Computed values

SrMn₂N₂ in #139 / DFT-r2SCAN / unit-cell volume 134.5 Å³ / number of formula units Z 2 / volume per atom 13.45 Å³
TaRuAl in #38 / SCAN / conventional cell volume 362.0 Å³ / number of formula units Z 8
Ti3Rh4In in Pmma / DFT-r2SCAN / unit-cell volume 243.0 Å³ / number of formula units Z 2
NiCu₂Zn in #123 / DFT-r2SCAN / unit cell volume (4 atoms) 46.00 Å³
GeZr4O10 in I4/mmm / MACE-MPA-0 (machine-learned potential) / cell volume 333.8 Å³ / number of formula units Z 2
CoAu7 in Fm-3m / PET-OMat-S (machine-learned potential) (remark: not the ground state) / cell volume 553.4 Å³ / number of atoms in the cell 32
Be₆W₅O₂₀(O₂)₂ in #81 / DFT-r2SCAN / unit cell volume 729.4 Å³ / number of atoms in the cell 35 / volume per atom 20.84 Å³
LuAu₅ in #216 / HSEsol / unit cell volume 447.7 Å³ / number of atoms in the cell 24
ordered Sc₀.₇₅Al₀.₂₅N in #59 / PET-OMAD-S (machine-learned potential) / cell volume V 167.2 Å³ / number of atoms in the cell 16
Ti4CuGa in Cmmm / DFT-r2SCAN / cell volume V (12 atoms) 189.8 Å³ / volume per atom 15.82 Å³
NaLiHfF₆ in #149 / PET-OMat-S (machine-learned potential) / unit cell volume 115.7 Å³ / number of formula units Z 1
cubic perovskite rubidium calcium bromide / DFT-PBEsol / unit cell volume 177.1 Å³ / number of formula units Z 1
CeNiAs in #194 / SevenNet-0 (machine-learned potential) / conventional cell volume (6 atoms) 116.1 Å³ / volume per atom 19.36 Å³
H₂AlI₅ in #1 / rVV10 / volume of the unit cell (8 atoms) 268.3 Å³
Hf₂SC MAX phase in #194 / DFT-r2SCAN / unit cell volume (Z = 2) 118.2 Å³
In₂GaSb₃ in #156 / DFT-PBE / conventional cell volume 208.0 Å³ / number of atoms in the cell 6
SnMgSe₂ in #187 / r2SCAN+rVV10 / unit cell volume (Z = 2) 261.9 Å³ / volume per atom 32.74 Å³
Pt₅Ag₃ in #38 / DFT-PBEsol / cell volume V (16 atoms) 247.9 Å³ / volume per atom 15.49 Å³
Be₁₅Tl₂Ge₁₅P₃₂ in #81 / r2SCANh / cell volume V 1146 Å³ / number of atoms in the cell 64
Ca₂AlBiO₆ in #225 / r2SCAN+rVV10 / unit-cell volume 480.8 Å³ / number of formula units Z 4 / volume per atom 12.02 Å³
MoFe2Al in I4/mmm / MACE-MPA-0 (machine-learned potential) (remark: doubtful) / unit cell volume (8 atoms) 100.7 Å³
Pd₄Au₃Zn in #139 / DFT-r2SCAN / volume of the unit cell (16 atoms) 251.2 Å³ / volume per atom 15.70 Å³
MnCu₄In in #186 / DFT-r2SCAN / cell volume V (12 atoms) 164.6 Å³
Ti₅Nb₃ in #25 / DFT-r2SCAN / unit cell volume 141.4 Å³ / number of formula units Z 1